DFT results

At the r²SCAN level, HfWB2 in Amm2 shows a volume of the conventional unit cell (Z = 2) of 90.96 Å³.